Calculated properties

Calculations on intermetallic VWMnCo9 (#160) with DFT-r2SCAN yield a resistivity times mean free path along worst axis of 18.6 ×10⁻¹⁶ Ω m² and a spin polarisation of current of 5 %.

With DFT-r2SCAN, we obtain for CoNiAs (cobalt nickel arsenide) (#38) a resistivity times mean free path along worst axis of 48.6 ×10⁻¹⁶ Ω m².